According to r2SCAN meta-GGA, tetragonal FeCuGe (space group P4/nmm, no. 129) has an energy above hull of 94 meV/atom, a cohesive energy of 4.09 eV/atom, a states at Fermi level of 0.49 per eV per atom, an unenhanced Sommerfeld coefficient of 3.45 mJ/(mol K²) and a density of 7.98 g/cm³. According to r2SCAN meta-GGA, orthorhombic CaLaNi2Ge4 (space group Amm2, no. 38) has an energy above hull of 5 meV/atom, a cohesive energy of 4.54 eV/atom, a states at Fermi level of 0.40 per eV per atom, an unenhanced Sommerfeld coefficient of 7.60 mJ/(mol K²) and a density of 6.48 g/cm³. At the r2SCAN meta-GGA level, orthorhombic Zr2Co3Ga5 (space group Ibam, no. 72) shows an energy above hull of 51 meV/atom, a cohesive energy of 4.37 eV/atom, a states at Fermi level of 0.31 per eV per atom, an unenhanced Sommerfeld coefficient of 7.3 mJ/(mol K²) and a density of 7.85 g/cm³. According to r2SCAN+rVV10, monoclinic CaLa5P6 (space group C2/m, no. 12) has an energy above hull of 66 meV/atom, a cohesive energy of 5.38 eV/atom, a states at Fermi level of 0.62 per eV per atom, an unenhanced Sommerfeld coefficient of 17.4 mJ/(mol K²) and a density of 4.66 g/cm³. According to r2SCAN meta-GGA, monoclinic Y2Ni3Si2 (space group C2/m, no. 12) has an energy above hull of 65 meV/atom, a cohesive energy of 5.21 eV/atom, a states at Fermi level of 0.65 per eV per atom, an unenhanced Sommerfeld coefficient of 10.78 mJ/(mol K²) and a density of 6.05 g/cm³. At the r2SCAN meta-GGA level, D019 NbCo3 shows an energy above hull of 40 meV/atom, a cohesive energy of 5.18 eV/atom, a states at Fermi level of 0.63 per eV per atom, an unenhanced Sommerfeld coefficient of 5.92 mJ/(mol K²) and a density of 9.28 g/cm³. At the r2SCAN meta-GGA level, Sc4SnC2As (space group P-6m2) shows an energy above hull of 73 meV/atom, a cohesive energy of 5.57 eV/atom, a states at Fermi level of 0.20 per eV per atom, an unenhanced Sommerfeld coefficient of 3.76 mJ/(mol K²), a density of 4.77 g/cm³ and a formation energy with spin-orbit coupling of -0.887 eV/atom. According to r2SCAN meta-GGA, monoclinic Y2ZrAu6 (space group C2/m, no. 12) has an energy above hull of 89 meV/atom, a cohesive energy of 4.57 eV/atom, a states at Fermi level of 0.38 per eV per atom, an unenhanced Sommerfeld coefficient of 8.01 mJ/(mol K²), a density of 13.09 g/cm³ and a formation energy with spin-orbit coupling of -0.752 eV/atom. According to r2SCAN+rVV10, La2YHfAs4 (space group P2/m) has an energy above hull of 20 meV/atom, a cohesive energy of 5.62 eV/atom, a states at Fermi level of 0.23 per eV per atom, an unenhanced Sommerfeld coefficient of 4.40 mJ/(mol K²), a density of 6.98 g/cm³ and a formation energy with spin-orbit coupling of -1.649 eV/atom. At the r2SCAN meta-GGA level, monoclinic Ca2YIrO6 (space group P2_1/c, no. 14) shows an energy above hull of 43 meV/atom, a cohesive energy of 5.84 eV/atom, a states at Fermi level of 0.28 per eV per atom, an unenhanced Sommerfeld coefficient of 6.7 mJ/(mol K²), a density of 5.94 g/cm³ and a formation energy with spin-orbit coupling of -2.614 eV/atom. At the r2SCAN meta-GGA level, V3AlC (space group Cmcm) shows an energy above hull of 68 meV/atom, a cohesive energy of 5.48 eV/atom, a states at Fermi level of 0.43 per eV per atom, an unenhanced Sommerfeld coefficient of 5.10 mJ/(mol K²) and a density of 5.23 g/cm³. According to r2SCAN meta-GGA, HfZrPt2 (space group Amm2) has an energy above hull of 1 meV/atom, a cohesive energy of 7.07 eV/atom, a states at Fermi level of 0.38 per eV per atom, an unenhanced Sommerfeld coefficient of 3.56 mJ/(mol K²), a density of 14.5 g/cm³ and a formation energy with spin-orbit coupling of -1.207 eV/atom. According to r2SCAN+U, trigonal Ba3ScTi2O8 (space group P-3m1, no. 164) has an energy above hull of 95 meV/atom, a states at Fermi level of 0.23 per eV per atom, an unenhanced Sommerfeld coefficient of 7.7 mJ/(mol K²) and a density of 5.08 g/cm³. At the r2SCAN meta-GGA level, tetragonal YbFe2Si2 (space group I4/mmm, no. 139) shows an energy above hull of 0.0 meV/atom, a cohesive energy of 4.62 eV/atom, a states at Fermi level of 0.87 per eV per atom, an unenhanced Sommerfeld coefficient of 10.25 mJ/(mol K²), a density of 7.41 g/cm³ and a formation energy with spin-orbit coupling of -0.496 eV/atom. At the r2SCAN meta-GGA level, cubic RhIrSi (space group F-43m, no. 216) shows an energy above hull of 30 meV/atom, a cohesive energy of 6.39 eV/atom, a states at Fermi level of 0.75 per eV per atom, an unenhanced Sommerfeld coefficient of 5.31 mJ/(mol K²), a density of 12.28 g/cm³ and a formation energy with spin-orbit coupling of -0.628 eV/atom. At the r2SCAN meta-GGA level, hexagonal Ca3NiAl3Sn2 (space group P-62m, no. 189) shows an energy above hull of 131 meV/atom, a cohesive energy of 3.63 eV/atom, a states at Fermi level of 0.32 per eV per atom, an unenhanced Sommerfeld coefficient of 6.84 mJ/(mol K²), a density of 4.13 g/cm³ and a formation energy with spin-orbit coupling of -0.494 eV/atom. According to r2SCAN meta-GGA, tetragonal Sc2Ni4Pd2B (space group P4/mmm, no. 123) has an energy above hull of 29 meV/atom, a cohesive energy of 5.15 eV/atom, a states at Fermi level of 0.54 per eV per atom, an unenhanced Sommerfeld coefficient of 11.43 mJ/(mol K²) and a density of 7.87 g/cm³. According to r2SCAN meta-GGA, tetragonal Fe5GeB2 (space group I4/mcm, no. 140) has an energy above hull of 37 meV/atom, a cohesive energy of 5.11 eV/atom, a states at Fermi level of 0.47 per eV per atom, an unenhanced Sommerfeld coefficient of 8.88 mJ/(mol K²) and a density of 7.55 g/cm³. At the r2SCAN meta-GGA level, orthorhombic SrCoGa2 (space group Cmcm, no. 63) shows an energy above hull of 169 meV/atom, a cohesive energy of 3.33 eV/atom, a states at Fermi level of 0.52 per eV per atom, an unenhanced Sommerfeld coefficient of 4.88 mJ/(mol K²) and a density of 5.77 g/cm³. At the r2SCAN meta-GGA level, cubic ZnNiCr4Se8 (space group F-43m, no. 216) shows an energy above hull of 5 meV/atom, a cohesive energy of 3.66 eV/atom, a states at Fermi level of 0.05 per eV per atom, an unenhanced Sommerfeld coefficient of 1.7 mJ/(mol K²) and a density of 5.58 g/cm³. According to r2SCAN meta-GGA, Y2Zn3Ge4 (space group Cmce) has an energy above hull of 102 meV/atom, a cohesive energy of 3.56 eV/atom, a states at Fermi level of 0.31 per eV per atom, an unenhanced Sommerfeld coefficient of 6.66 mJ/(mol K²) and a density of 6.55 g/cm³. According to r2SCAN+rVV10, Y6BiSb5 (space group C2/m) has an energy above hull of 0.0 meV/atom, a cohesive energy of 4.91 eV/atom, a states at Fermi level of 0.12 per eV per atom, an unenhanced Sommerfeld coefficient of 3.2 mJ/(mol K²), a density of 6.27 g/cm³ and a formation energy with spin-orbit coupling of -1.359 eV/atom. At the r2SCAN meta-GGA level, tetragonal Ca2Pt4SnSi3 (space group P-4m2, no. 115) shows an energy above hull of 45 meV/atom, a cohesive energy of 5.34 eV/atom, a states at Fermi level of 0.37 per eV per atom, an unenhanced Sommerfeld coefficient of 8.7 mJ/(mol K²), a density of 9.55 g/cm³ and a formation energy with spin-orbit coupling of -0.908 eV/atom. According to r2SCAN meta-GGA, hexagonal La3Mg3PdIn2 (space group P-62m, no. 189) has an energy above hull of 30 meV/atom, a cohesive energy of 3.42 eV/atom, a states at Fermi level of 0.84 per eV per atom, an unenhanced Sommerfeld coefficient of 17.82 mJ/(mol K²) and a density of 5.58 g/cm³. According to r2SCAN+rVV10, cubic PuBi (space group Fm-3m, no. 225) has an energy above hull of 0.0 meV/atom, a cohesive energy of 3.84 eV/atom, a states at Fermi level of 0.50 per eV per atom, an unenhanced Sommerfeld coefficient of 2.36 mJ/(mol K²), a density of 11.21 g/cm³ and a formation energy with spin-orbit coupling of -0.686 eV/atom. In the lab, it shows a density of 11.62 g/cm³ (NaCl type, X-ray density, X-ray diffraction) and a formation enthalpy of -117 kJ/mol (298 K). At the r2SCAN meta-GGA level, tetragonal Zr2RhPt9 (space group P4/mmm, no. 123) shows an energy above hull of 45 meV/atom, a cohesive energy of 6.38 eV/atom, a states at Fermi level of 0.73 per eV per atom, an unenhanced Sommerfeld coefficient of 20.5 mJ/(mol K²), a density of 17.79 g/cm³ and a formation energy with spin-orbit coupling of -0.698 eV/atom. According to r2SCAN meta-GGA, orthorhombic RhCu5Zn6 (space group Cmmm, no. 65) has an energy above hull of 28 meV/atom, a cohesive energy of 2.98 eV/atom, a states at Fermi level of 0.31 per eV per atom, an unenhanced Sommerfeld coefficient of 8.8 mJ/(mol K²) and a density of 8.90 g/cm³. According to r2SCAN+U+rVV10, triclinic TlCoBr4 (space group P-1, no. 2) has an energy above hull of 144 meV/atom, a states at Fermi level of 0.09 per eV per atom, an unenhanced Sommerfeld coefficient of 1.32 mJ/(mol K²), a density of 4.96 g/cm³ and a formation energy with spin-orbit coupling of -0.532 eV/atom. According to r2SCAN meta-GGA, rhombohedral SrMgNiGa (space group R3m, no. 160) has an energy above hull of 113 meV/atom, a cohesive energy of 2.99 eV/atom, a states at Fermi level of 0.51 per eV per atom, an unenhanced Sommerfeld coefficient of 4.76 mJ/(mol K²) and a density of 4.29 g/cm³. At the r2SCAN meta-GGA level, tetragonal MoNi2Rh (space group I-4m2, no. 119) shows an energy above hull of 25 meV/atom, a cohesive energy of 5.20 eV/atom, a states at Fermi level of 0.78 per eV per atom, an unenhanced Sommerfeld coefficient of 7.36 mJ/(mol K²) and a density of 10.53 g/cm³. According to r2SCAN meta-GGA, rhombohedral V3Co3Ga2 (space group R3m, no. 160) has an energy above hull of 67 meV/atom, a cohesive energy of 4.48 eV/atom, a states at Fermi level of 0.36 per eV per atom, an unenhanced Sommerfeld coefficient of 6.72 mJ/(mol K²) and a density of 7.94 g/cm³. According to r2SCAN meta-GGA, trigonal Hf4Au2CN (space group P-3m1, no. 164) has an energy above hull of 98 meV/atom, a cohesive energy of 6.57 eV/atom, a states at Fermi level of 0.57 per eV per atom, an unenhanced Sommerfeld coefficient of 10.72 mJ/(mol K²), a density of 14.61 g/cm³ and a formation energy with spin-orbit coupling of -0.994 eV/atom.